Computed values

MACE-MPA-0 (machine-learned potential) predicts that 6H-Ba3SrTa2O9 has a conventional cell volume of 511.1 Å³ and a number of atoms in the cell of 30.